First-principles data

Cu2AgIr in Pmm2 | GGA-PBEsol | unit cell volume 54.49 Å³ | number of formula units Z 1 | volume per atom 13.62 Å³
Cu2Ru3 in R-3m | r²SCAN | unit cell volume (hexagonal axes, 15 atoms) 195.2 Å³